Formula  Symmetry  Method  Result
BaBr6KLa  P-31c  r2SCAN+rVV10  K-site Vzz 0.49 ×10²¹ V/m²; quadrupole asymmetry parameter for potassium 0.00; magnitude of the K quadrupole coupling constant 0.707 MHz; highest K NQR frequency 0.354 MHz; Ba-site Vzz 4.09 ×10²¹ V/m²; quadrupole asymmetry parameter for barium 0.00
FeNbP  Pnma  r²SCAN  Nb-site Vzz -5.34 ×10²¹ V/m²; quadrupole asymmetry parameter for niobium 0.41; magnitude of the Nb quadrupole coupling constant 41.3 MHz; highest Nb NQR frequency 6.79 MHz; Fe-site Vzz 2.07 ×10²¹ V/m²; quadrupole asymmetry parameter for iron 0.96